Formula & Space group & Method & Remark & Result \\
\hline
InSr$_{2}$Te$_{4}$Y & P2/m & r2SCAN & - & unit cell volume 283.9 Å³; number of formula units Z 1 \\
Li2Ir & P6/mmm & r2SCAN & - & unit cell volume (3 atoms) 39.54 Å³ \\
ZrV2S2Se4 & C2/m & r2SCAN+rVV10 & - & unit cell volume 381.5 Å³; number of atoms in the cell 18 \\
Ga$_{2}$Mn$_{2}$Y & I4/mmm & r2SCAN & not the ground state & unit cell volume (10 atoms) 186.9 Å³; volume per atom 18.69 Å³ \\